AuNbO8P2 (C2/m, No. 12) by r2SCAN + SOC (remark: The undoped crystal's own electrons and holes change the coefficient by 10 μV/K or more up to 10¹⁹ per cm³ at 900 K, and the second set's often at heavier doping and lower temperature too. Those values hang on the gap, and on giving electrons and holes the same relaxation time. r2SCAN usually makes a gap too narrow. HSE06 gives these bands a gap of 2.25 eV; The holes are so heavy that they may hop rather than move in bands, which the calculation assumes) → conductivity-to-relaxation-time ratio (undoped, most conductive direction, 900 K) 0.0045 ×10¹⁸ per Ω m s, undoped σ/τ along the second-best conducting axis at 900 K 0.0031 ×10¹⁸ per Ω m s, undoped conductivity-to-relaxation-time ratio in the third most conductive principal direction at 900 K 0.00021 ×10¹⁸ per Ω m s